Calculated properties

r2SCAN+rVV10 predicts that BiSbTeSe2 (R3m, #160) has a cohesive energy of 2.97 eV per atom.
r2SCAN+rVV10 gives calcite-type vanadium borate a cohesive energy of 6.64 eV per atom.